Calculated properties

[DFT-r2SCAN] a-O-Al (40 at.% Al, balance O), point defect Au(i), EF = 0 at the VBM, Au reference state: fcc crystal, averaged over sites (remark: the same calculation in HSE06 failed its lab check; a learned potential made the glass): defect formation enthalpy in charge state +3 = 1.21 eV, defect formation enthalpy in charge state +2 = 1.32 eV, defect formation enthalpy in charge state +1 = 1.39 eV, defect formation enthalpy in charge state 0 = 3.94 eV, defect formation enthalpy in charge state -1 = 6.15 eV
[DFT-r2SCAN] a-O-Zr (33.3 at.% Zr, balance O), point defect Re(Zr), average over sites, Fermi level at the valence band maximum, referenced to hexagonal close-packed Re and omega-phase Zr (remark: the same calculation in HSE06 failed its lab check; a learned potential made the glass): defect formation enthalpy in charge state +3 = 2.31 eV, defect formation enthalpy in charge state +2 = 3.51 eV, defect formation enthalpy in charge state +1 = 5.46 eV, defect formation enthalpy in charge state 0 = 7.87 eV, defect formation enthalpy in charge state -1 = 11.17 eV
[DFT-r2SCAN] a-O-W (25 at.% W, balance O), point defect S(O), site average, Fermi energy at the valence band edge, μ from orthorhombic solid S8 and O2 molecules (remark: the same calculation in HSE06 failed its lab check; a learned potential made the glass): defect formation enthalpy in charge state +2 = -0.51 eV, defect formation enthalpy in charge state +1 = 1.55 eV, defect formation enthalpy in charge state 0 = 2.61 eV, defect formation enthalpy in charge state -1 = 5.22 eV
[DFT-r2SCAN] amorphous MgAl2O4, interstitial Na, mean over sites, Fermi level at the valence band's top, against bcc Na (remark: the same calculation in HSE06 failed its lab check; a learned potential made the glass): defect formation enthalpy in charge state +1 = -2.25 eV, defect formation enthalpy in charge state 0 = 1.94 eV